DFT results

* monoclinic UK2I2Br4 [C2/m, #12]: r2SCAN+U VB1–VB2 splitting in the spin channel of the VBM 0.00 eV